We ran r2SCAN+U+rVV10 on MnAmI6 in C2/m, No. 12 and found that its states at the Fermi level is 0.38 per eV per atom.
When BaMgSi in P4/nmm is calculated with r2SCAN+SOC (remark: The undoped crystal's own electrons and holes change the coefficient by 10 μV/K or more up to 10²⁰ per cm³ at 300 K, up to 10²⁰ at 600 K and up to 10²¹ at 900 K, and the second set's often at heavier doping and lower temperature too. Those values hang on the overlap, and on giving electrons and holes the same relaxation time. r2SCAN can close a real gap. HSE06 gives these bands no gap), the undoped Seebeck coefficient (300 K) is 11 μV/K, the undoped Seebeck coefficient (600 K) is 19 μV/K and the undoped Seebeck coefficient (900 K) is 22 μV/K.